rhombohedral RbTmO$_2$(10$\bar{1}$4) on GaSe(0001) (P$\bar{6}$m2) by r²SCAN+rVV10 -> work of separation 0.29 J/m², shortest distance across 3.42 Å, interface dipole -0.51 eV
Ba1 O1 [#186] by r²SCAN+D3(BJ)-ATM -> lowest optical phonon at the zone centre (negative if imaginary) 42.38 cm⁻¹, mean electronic relative permittivity 3.645, long-wavelength refractive index (mean over directions) 1.909, birefringence (extraordinary less ordinary index) 0.028; vs expt.: Ba1 O1 (Fm-3m): electronic permittivity 4 (298 K); Ba1 O1 (halite type, Fm-3m): refractive index 1.958 (at 589 nm)
Cr3 Mg2 Ni1 S8 [#166] by DFT-r2SCAN -> log moment slope with log volume 0.42, hydrostatic bulk modulus 87.9 GPa
amorphous Si56Ca32Y12 oxide by r²SCAN+rVV10 (remark: a learned potential made the glass) -> Cahill-Pohl minimum thermal conductivity at 300 K 1.0 W/(m K), Cahill-Pohl minimum thermal conductivity at high temperature 1.2 W/(m K), longitudinal speed of sound 5.81 km/s, transverse speed of sound 3.20 km/s
Al1 Au3 Pd4 [#139] by DFT-r2SCAN -> shear modulus 44 GPa, Young's modulus 120 GPa
As1 Po2 Rb1 [#166] by r²SCAN+rVV10 -> electron density of states mass 0.084 m_e, effective density of conduction states at 300 K 6.1e+17 per cm³, distance to the next conduction band 1.57 eV, hole mass 0.86 m_e, hole density of states mass 4.6 m_e, effective density of valence states at 300 K 2.5e+20 per cm³
CaMgGa [Pmmn] by DFT-r2SCAN -> states at the Fermi level 0.41 per eV per atom
orthorhombic InVO$_4$ by DFT-r2SCAN -> rms displacement at 298 K (In, a) 0.079 Å, rms displacement at 298 K (In, b) 0.082 Å, rms displacement at 298 K (In, c) 0.066 Å, rms displacement at 298 K (V, a) 0.064 Å, rms displacement at 298 K (V, b) 0.072 Å, rms displacement at 298 K (V, c) 0.077 Å
cubic InP(110) on orthorhombic CaPtO$_3$(110) by r²SCAN+rVV10 -> work of separation 2.21 J/m², shortest distance across 1.63 Å, interface dipole -1.40 eV
trigonal Na$_3$InCl$_6$(0001) slab, 18.5-Å-thick slab by r²SCAN+D4 -> surface ionization energy 8.68 eV
Au6 Sn1 Zn8 [#148] by DFT-r2SCAN -> states at the Fermi level per eV per atom of its element (Au 5d) 0.049, states at the Fermi level per eV per atom of its element (Zn 3d) 0.005, states at the Fermi level per eV per atom of its element (Sn 5s) 0.047, states at the Fermi level per eV per atom of its element (Sn 5p) 0.47
Ag2 Cl6 Ru1 [#2] by r²SCAN+rVV10 -> mean spins with what they induce (Ru) 2 μB
Au1 Hf2 Pt3 Zr2 [#107] by PET-OMat-S (machine-learned potential) -> formation energy -0.78 eV/atom
PdPtCu [I4mm] by DFT-r2SCAN -> colour CIELAB (L*) 86, colour CIELAB (a*) 0.00, colour CIELAB (b*) 5, colour CIELAB (C*) 5
Ga1 La2 Ni4 Sb3(001) slab [#115], Ni-terminated, with GaSb beneath by DFT-r2SCAN -> work function 4.33 eV
Co4 Pt5 Zn1(110) slab [#123], 3.8-Å-thick slab by DFT-r2SCAN -> mean distance to the nearest neighbour 2.559 Å, distance between the film's outermost nuclei 2.393 Å, shortest distance between two atoms 2.528 Å
Be1 Se4 Zn3 [#121], native zinc interstitial, at the allowed chemical potentials that minimize its formation energy by r²SCAN with HSE06 band edges -> formation energy with Fermi level at valence band top (charge +2) -0.55 eV, formation energy with Fermi level at valence band top (charge +1) 1.46 eV, formation energy with Fermi level at valence band top (charge 0) 3.53 eV, formation energy with Fermi level at valence band top (charge -1) 6.66 eV, formation energy with Fermi level at valence band top (charge -2) 9.73 eV, formation energy with Fermi level at valence band top (charge -3) 13.14 eV
Ba2HfTaO6 [Fm-3m], (111) surface by r²SCAN+rVV10 -> surface energy 1.70 J/m2
O6 Pu1 Te2 [#14] by r²SCAN+U -> sizes of spin moments (with spin-orbit coupling, Pu) 3.40 μB, net spin moment (with spin-orbit coupling) 3.84 μB per formula unit
Al2 Se1 Te2 [#36] by DFT-HSE06 -> computed least direct gap 2.44 eV, computed band gap with spin-orbit coupling 2.33 eV
Sc7Rh2Bi2 [Imm2] by DFT-r2SCAN -> nearest neighbours (Sc–Rh) 2.64 Å, nearest neighbours (Sc–Bi) 3.01 Å
C$_{16}$H$_4$I$_4$Sb$_4$ [#2], at 1.5 gigapascals by r²SCAN+D3(BJ) -> computed band gap 0.00 eV
Ca2AuZn4Ge3 [P-4m2] by DFT-r2SCAN -> states at the Fermi level per eV per atom of its element (Ca 3d) 0.24, states at the Fermi level per eV per atom of its element (Au 5d) 0.064, states at the Fermi level per eV per atom of its element (Zn 3d) 0.011, states at the Fermi level per eV per atom of its element (Ge 4s) 0.019, states at the Fermi level per eV per atom of its element (Ge 4p) 0.32
Rb3 S2 Se1 [#189] by strained cells' levels (r²SCAN, without spin-orbit coupling) -> electrons' deformation potential 1.2 eV
ordered Hf$_{0.5}$Zr$_{0.5}$P [#187] by DFT-r2SCAN -> shear modulus 88.0 GPa, Young's modulus 220 GPa, Poisson ratio 0.25, density 7.51 g/cm³, hydrostatic bulk modulus 147 GPa, universal anisotropy index 0.61
Br6 Cu1 Hg1 Tl2 [#12] by r²SCAN+rVV10 -> formation energy -0.66 eV/atom
Ba2Rh3 [P-3m1] by r²SCAN+rVV10 -> unscreened plasma energy of free electrons 2.67 eV, least unscreened plasma energy over polarisations 1.31 eV, lowest plasmon 6.94 eV, plasmonic quality −ε1/ε2 at 633 nm 0.41, sunlight absorbed by an opaque piece 43 %
Au1 In1 Pt1 Rh1 [#216] by DFT-r2SCAN -> volume 16.5 Å³/atom
orthorhombic PrAlO$_3$ by DFT-HSE06 (remark: 4f levels left out) -> computed band gap 5.01 eV
CuAuBe4 [F-43m] by DFT-r2SCAN -> states at the Fermi level per eV per atom of its element (Cu 3d) 0.089, states at the Fermi level per eV per atom of its element (Au 5d) 0.095
Ga1 La2 Si3 [#25], at the lattice parameters of Sr$_2$GaSi$_3$ by r²SCAN+SOC -> density of states within about 0.2 eV of the Fermi level 0.550 states/eV per atom
Ba3 Mn7 O10 [#63] by r²SCAN+U -> formation energy -2.27 eV/atom